Calculated properties

SmN [Fm-3m] / Slack's formula on r²SCAN's elastic constants / lattice thermal conductivity at 300 K by Slack's formula: 88.9 W/(m K)
TiV2O4 [Fd-3m] / Slack's formula on r²SCAN+U's elastic constants / lattice thermal conductivity at 300 K by Slack's formula: 5.6 W/(m K)